According to r²SCAN, La on Hf's site next to Y on Hf's site in monoclinic HfO2 [P21/c] (remark: the host may rearrange around La_Hf–Y_Hf(0)) has a transition level ε(0/2-) measured from the VBM of 0.33 eV.

According to r²SCAN+rVV10, P63/mmc Ru(0001) on I4/mmm Ba2HfS4(001) (remark: this method failed a lab check: work of separation) has a work of separation of 1.52 J/m2.

According to r²SCAN, TiLu2O5 [Pnma] has a Lu-projected ⟨ω_ph⟩ of 130 cm⁻¹, a Ti-projected ⟨ω_ph⟩ of 376 cm⁻¹ and an O-projected ⟨ω_ph⟩ of 437 cm⁻¹.

At the r²SCAN shifted to the HSE06 gap level, ThO2 [Pnma] shows a static index of refraction (electronic only) of 2.14, an electronic contribution to the dielectric constant of 4.59, a real part of the complex refractive index at 589 nm of 2.18, an optical anisotropy Δn in the long-wavelength limit of 0.022, a Δn at 589 nm of 0.025 and an Abbe no. of 43. When ThO2 (Fm-3m) is measured, the electronic permittivity is 4.3 (square of refractive index above lattice frequencies). When ThO2 (thorianite, fluorite type, Fm-3m) is measured, the refractive index is 2.2 (at 589 nm, natural mineral, index varies).

At the r²SCAN+rVV10 with HSE06 band edges level, ferroelectric orthorhombic HfO2(100) on monoclinic ScTaO4(010) shows a barrier height for holes going from the film to the substrate of 0.13 eV and a barrier height for electrons going from the substrate to the film of 0.38 eV.

According to r²SCAN+rVV10, C5H9N3O [P21/c] has an energy above the convex hull of 201 meV atom⁻¹, an atomization energy per atom of 4.45 eV per atom and a density of 1.48 g cm⁻³.

At the r²SCAN level, Ag2Cr3NbS8 [P2/m] shows a per-atom electron population of the occupied Ag(4d) states of 9.8, a DOS-weighted average of E − E_VBM over occupied Ag 4d states of -3.68 eV, a per-atom electron population of the occupied Cr(3d) states of 4.7, a DOS-weighted average of E − E_VBM over occupied Cr 3d states of -2.41 eV, a per-atom electron population of the occupied Nb(4d) states of 3.7 and a per-atom electron population of the occupied S(3p) states of 4.6.

At the r²SCAN level, ordered Ba0.5Sr0.5Mg [P4/mmm] shows a spectral position of the reflectivity minimum of 670 nm and a reflectance at the local minimum of the reflection spectrum of 49 %.